Calculated properties

tetragonal Li2Pd4As (lithium palladium arsenide) (P4/mmm) by phonons alone in r2SCAN, at 300 K -> electron λ_mfp (300 K, r2SCAN) 6.5 nm